DFT results

MnRu₂Al₃ [P4/mmm, No. 123] by the RPA on formation and cohesion (on r²SCAN's orbitals) => E_coh (RPA) 4.79 eV atom⁻¹
MnCr2O4 [Fd-3m] by the RPA on formation and cohesion (on r²SCAN's orbitals) => E_coh (RPA) 5.06 eV atom⁻¹